First-principles data

Formula, Symmetry, Case, Theory, Remark, Result
barium iridium oxide Ba3IrO6, #12, -, r2SCAN shifted to the HSE06 gap, -, index of refraction for b-polarized light (589 nm) 2.51; refractive index for 589 nm light polarised parallel to the c-axis 2.51; refractive index at 589 nm normal to the bc plane 2.70
I6K2SbTl, #146, -, r2SCAN+rVV10, -, E_form -0.94 eV atom⁻¹
lead manganese chloride Pb2MnCl6, #136, -, r2SCAN+U+rVV10, -, E_hull 70 meV per atom; density 4.32 g cm⁻³; heat of formation with spin-orbit effects included -1.331 eV atom⁻¹
barium molybdenum oxide Ba2MoO4, #139, -, r2SCAN meta-GGA, -, closest Mo–O contact distance 2.01 Å; closest Ba–O contact distance 2.69 Å
C12H16OSi, #4, -, r2SCAN+rVV10, -, E_hull 248 meV per atom; cohesive energy per atom 4.67 eV atom⁻¹; density 1.26 g cm⁻³
La-Cu-Ga compound LaCuGa2, #63, -, r2SCAN meta-GGA, -, imaginary part of the interband dielectric function at 3 eV 16; imaginary part of the interband dielectric function at 5 eV 9.0
praseodymium monoarsenide, #123, -, r2SCAN+rVV10, -, position of the reflectivity dip 460 nm; reflectivity at the dip 45 %
Ca2SnGeSe4, P2/m, -0.75% biaxial strain in the (001) plane, AK13, -, direction-averaged optical dielectric constant 8.300; static refractive index n(0) averaged over directions 2.881
Mo-Zn-Al compound MoZn2Al, #123, -, r2SCAN meta-GGA, -, on-site magnetic moment m_Mo 0.37 μ_B
amorphous Si0.79Al0.21O0.42N0.98, -, -, r2SCAN+rVV10, a learned potential made the glass, density 2.926 g cm⁻³; Young's modulus (Y) 201.268 GPa; mean cationic coordination number ⟨CN⟩ 4.032; mean bond distance 1.742 Å; energy of formation -1.629 eV atom⁻¹
GeSn2Te6, #164, -, r2SCAN+rVV10, -, average volume per atom 30.1 A^3/atom
K4Au2BiSb, Amm2, -, r2SCAN+rVV10, -, elastic stiffness C11 27.7 GPa; elastic stiffness C12 5.2 GPa; elastic stiffness C13 21.6 GPa; elastic stiffness C22 40.2 GPa; elastic stiffness C23 12.1 GPa; elastic stiffness C33 42.0 GPa
La-Mg-Ni-In compound LaMgNiIn3, #51, -, r2SCAN meta-GGA, -, imaginary part of the interband dielectric function at 0.5 eV 28; imaginary part of the interband dielectric function at 0.75 eV 32; imaginary part of the interband dielectric function at 1 eV 36; imaginary part of the interband dielectric function at 1.25 eV 45; imaginary part of the interband dielectric function at 1.5 eV 47; imaginary part of the interband dielectric function at 2 eV 27
rhombohedral silver bismuth diselenide, #166, excess electron self-trapped as a small polaron, r2SCAN meta-GGA, no self-trapped carrier was found, polaron stabilization energy 0.00 eV
Na2GaPuBr6, R3, -, HSE06 hybrid DFT, -, theoretical minimum direct band gap 2.88 eV
BaClCuO4P, #19, -, r2SCAN+U, -, average volume per atom 15.6 A^3/atom